First-principles data

compound  symmetry  functional  remark  result
RbK2CeI6  R3  HSE  -  magnitude of the largest Ce magnetic moment within atomic spheres 1.01 Bohr magnetons
MgPtAsO6  P-31c  HSE  -  magnitude of the largest Pt magnetic moment within atomic spheres 0.22 Bohr magnetons; magnitude of the largest O magnetic moment within atomic spheres 0.12 Bohr magnetons
Ba<sub>3</sub>HfRu<sub>2</sub>O<sub>9</sub>  P6<sub>3</sub>/mmc  HSE  -  magnitude of the largest Ru magnetic moment within atomic spheres 1.33 Bohr magnetons; magnitude of the largest O magnetic moment within atomic spheres 0.11 Bohr magnetons
Li<sub>2</sub>CeLuF<sub>8</sub>  I-4  HSE  -  magnitude of the largest Ce magnetic moment within atomic spheres 0.94 Bohr magnetons
CsRbCo2Cl8  P-1  HSE  -  magnitude of the largest Co magnetic moment within atomic spheres 2.93 Bohr magnetons; magnitude of the largest Cl magnetic moment within atomic spheres 0.17 Bohr magnetons
BaTb<sub>2</sub>Mn<sub>2</sub>O<sub>7</sub>  C2/m  HSE  4f moments left out  magnitude of the largest Mn magnetic moment within atomic spheres 3.49 Bohr magnetons
Cs<sub>3</sub>MnI<sub>5</sub>  I4/mcm  HSE  -  magnitude of the largest Mn magnetic moment within atomic spheres 4.50 Bohr magnetons
La<sub>6</sub>ScTe<sub>8</sub>  R-3  HSE  -  magnitude of the largest Sc magnetic moment within atomic spheres 0.46 Bohr magnetons
V<sub>9</sub>O<sub>17</sub>  P1  HSE  -  magnitude of the largest V magnetic moment within atomic spheres 1.44 Bohr magnetons; magnitude of the largest O magnetic moment within atomic spheres 0.10 Bohr magnetons
Ba2LaCu2CoO7  Pmmm  HSE  -  magnitude of the largest Co magnetic moment within atomic spheres 1.72 Bohr magnetons; magnitude of the largest Cu magnetic moment within atomic spheres 0.68 Bohr magnetons
Rb<sub>2</sub>TlVOF<sub>5</sub>  I4mm  HSE  -  magnitude of the largest V magnetic moment within atomic spheres 0.74 Bohr magnetons
KPbCrF6  P-31c  HSE  -  magnitude of the largest Cr magnetic moment within atomic spheres 2.44 Bohr magnetons
CaCrO(AsO<sub>4</sub>)  P2<sub>1</sub>2<sub>1</sub>2<sub>1</sub>  HSE  -  magnitude of the largest Cr magnetic moment within atomic spheres 2.39 Bohr magnetons
PbMn(SO<sub>4</sub>)<sub>2</sub>  P4<sub>3</sub>2<sub>1</sub>2  HSE  -  magnitude of the largest Mn magnetic moment within atomic spheres 4.31 Bohr magnetons
Ca2NiMnCm2O8  Cm  HSE  -  largest site-projected moment magnitude in the curium atomic spheres 6.40 Bohr magnetons; magnitude of the largest Mn magnetic moment within atomic spheres 2.65 Bohr magnetons; magnitude of the largest Ni magnetic moment within atomic spheres 1.65 Bohr magnetons
CaLa<sub>3</sub>Co<sub>2</sub>O<sub>8</sub>  Cm  HSE  -  magnitude of the largest Co magnetic moment within atomic spheres 2.48 Bohr magnetons
AgIr<sub>2</sub>F<sub>11</sub>  I4/mcm  HSE  -  magnitude of the largest Ir magnetic moment within atomic spheres 0.92 Bohr magnetons; magnitude of the largest F magnetic moment within atomic spheres 0.11 Bohr magnetons
Cs<sub>2</sub>MgVF<sub>6</sub>  Fm-3m  HSE  -  magnitude of the largest V magnetic moment within atomic spheres 2.35 Bohr magnetons
Cs<sub>2</sub>Ni<sub>3</sub>InF<sub>12</sub>  R-3m  HSE  -  magnitude of the largest Ni magnetic moment within atomic spheres 1.53 Bohr magnetons